DFT results

At the DFT (PBEsol) level, AuCl$_2$Cs$_3$ (I4/mmm) shows a unit cell volume (12 atoms) of 506.2 Å³ and a volume per atom of 42.18 Å³.
At the MACE-MPA-0 (machine-learned potential) level, CSn$_2$ (P3m1) shows a unit cell volume (12 atoms) of 252.2 Å³.
At the SevenNet-0 (machine-learned potential) level, LuPPt (Amm2) shows a unit cell volume of 110.3 Å³, a number of formula units Z of 2 and a volume per atom of 18.39 Å³.
According to DFT (r2SCAN), BeSnTh (I4$_1$md) has a unit cell volume (12 atoms) of 271.2 Å³.